Calculated properties

Cs2LuReH6 [Fm-3m]
functional: r²SCAN+rVV10
magnetic moment: 0.00 μB/formula unit

HgCdAsP$_{3}$ [C2]
functional: r²SCAN+rVV10
magnetic moment: 0.00 μB/formula unit

Cd$_{7}$SiAs$_{6}$ [P2$_{1}$3]
functional: r²SCAN+rVV10
magnetic moment per formula unit: 0.00 μB

Ti7B10C2 [R-3m]
functional: r2SCAN
net moment: 0.00 μB/formula unit

Mg$_{2}$Pd [P-62m]
functional: r2SCAN
net magnetic moment: 0.00 μB per formula unit

CuHf [Pm-3m]
functional: revPBE
remark: doubtful
net moment: 0.59 μB/formula unit

URe3B2 [P6/mmm]
functional: r2SCAN
net moment: 1.51 μB/formula unit

cobalt metasilicate (CoSiO$_{3}$) [Pmma]
functional: r²SCAN+rVV10
remark: another spin order may be lower
magnetic moment: 3.0 μB/formula unit

PbSnSe$_{2}$ [Pmn2$_{1}$]
functional: r²SCAN+rVV10
total magnetic moment: 0.00 μB/formula unit

Sr$_{3}$V$_{2}$MoGe$_{3}$ [Pmm2]
functional: r2SCAN
total magnetic moment: 0.12 μB/formula unit

Ni$_{13}$Pt$_{2}$ [P-1]
functional: r2SCAN
total magnetic moment: 10.52 μB per formula unit

Be$_{4}$PoSe$_{3}$ [I-42m]
functional: r²SCAN+rVV10
net magnetisation: 0.00 μB per formula unit